Th2O(PO4)2 (space group Cmce), valence-band holes by r²SCAN+SOC -> Seebeck coefficient at 600 K and a carrier concentration of 1e+18 cm⁻³ 732 uV/K, Seebeck coefficient at 600 K and a carrier concentration of 1e+19 cm⁻³ 534 uV/K, Seebeck coefficient at 600 K and a carrier concentration of 1e+20 cm⁻³ 337 uV/K, Seebeck coefficient at 600 K and a carrier concentration of 1e+21 cm⁻³ 155 uV/K
Cu3PO4 (space group P-3m1), electrons by r²SCAN+SOC (remark: The undoped crystal's own electrons and holes change the coefficient by 10 μV/K or more up to 10¹⁸ per cm³ at 600 K and up to 10¹⁹ at 900 K, and the second set's often at heavier doping and lower temperature too. Those values hang on the gap, and on giving electrons and holes the same relaxation time. r2SCAN usually makes a gap too narrow. HSE06 gives these bands a gap of 1.96 eV) -> Seebeck coefficient at 600 K and a carrier concentration of 1e+18 cm⁻³ -564 uV/K, Seebeck coefficient at 600 K and a carrier concentration of 1e+19 cm⁻³ -426 uV/K, Seebeck coefficient at 600 K and a carrier concentration of 1e+20 cm⁻³ -234 uV/K, Seebeck coefficient at 600 K and a carrier concentration of 1e+21 cm⁻³ -65 uV/K